Simulation summary

HSE06 gives Mg2Cd5S7 (R3m) a cell volume (hexagonal axes, 42 atoms) of 1037 Å³.